When monohydrocalcite (CaCO3·H2O) is calculated with r2SCAN+rVV10, the unit cell volume is 704.2 Å³ and the number of formula units Z is 9.

When Ag2Cu4Pd3Sn3 in P3m1, No. 156 is calculated with PET-OMat-S (machine-learned potential), the unit cell volume is 195.9 Å³ and the number of atoms in the cell is 12.

When RbBiS2 in R-3m is calculated with optB88-vdW, the unit cell volume (hexagonal axes) is 355.1 Å³, the number of formula units Z is 3 and the volume per atom is 29.59 Å³.

When Sc6HfTi3N8 in Cm is calculated with r2SCAN, the unit cell volume is 436.1 Å³ and the number of atoms in the cell is 36.

We ran r2SCAN+U+rVV10 on Tl2CrBr4 in I4/mmm and found that its unit cell volume (14 atoms) is 439.3 Å³.

We ran r2SCAN+rVV10 on Cs2TlP in Imm2, No. 44 and found that its unit cell volume (Z = 2) is 335.8 Å³ and its volume per atom is 41.97 Å³.

When Cs2SnGeCl6 in P4/mmm, No. 123 is calculated with PBEsol, the unit cell volume (10 atoms) is 309.9 Å³.

When SbBN2 in Cmm2, No. 35 is calculated with rev-vdW-DF2, the unit cell volume is 101.5 Å³ and the number of formula units Z is 2.

When LaRhSbO6 in P312, No. 149 is calculated with r2SCAN, the unit cell volume is 124.4 Å³ and the number of atoms in the cell is 9.

We ran r2SCAN+rVV10 on KSr4Ti2Ta6Ru16Sn8 in I4/mmm, No. 139 and found that its unit cell volume is 1494 Å³ and its number of atoms in the cell is 74.

When Hf2SSe3 in P3m1, No. 156 is calculated with optB88-vdW, the unit cell volume (6 atoms) is 148.8 Å³ and the volume per atom is 24.81 Å³.

We ran r2SCAN on V6CrOs5 in Immm, No. 71 and found that its unit cell volume is 319.3 Å³ and its number of formula units Z is 2.

We ran r2SCAN on ScGa4AlSb6 in P3m1, No. 156 and found that its unit cell volume (Z = 1) is 360.4 Å³.

When AlAs in P42/mnm is calculated with PBEsol, the unit cell volume (Z = 4) is 192.4 Å³.

When CaZnHgF6 in Imm2, No. 44 is calculated with TM, the unit cell volume (Z = 2) is 228.8 Å³ and the volume per atom is 12.71 Å³.

When FePd in R-3m is calculated with PBEsol, the unit cell volume (hexagonal axes, 6 atoms) is 79.51 Å³ and the volume per atom is 13.25 Å³.